## In4Al2NSb5 (Pm)
MACE-MPA-0 (machine-learned potential) results
volume of the conventional unit cell (12 atoms): 359.0 Å³

## CuMnO(PO4) (C2/c)
r2SCANh results
volume of the conventional unit cell: 345.3 Å³
number of atoms in the cell: 32